DFT results

Y15NiSe16S16 (P1, no. 1) by DFT (r2SCAN) => unit-cell volume (Z = 1) 1175 Å³, volume per atom 24.47 Å³
Ga2NP (P3m1, no. 156) by PET-OMAD-S (machine-learned potential) => volume of the conventional unit cell (Z = 1) 61.96 Å³, volume per atom 15.49 Å³
BaB2SnO6 (R-3) by LAK => unit cell volume (hexagonal axes, Z = 3) 392.3 Å³
In4Al4S3Se5 (Pm, no. 6) by PBE+D3(BJ) => conventional cell volume (16 atoms) 412.9 Å³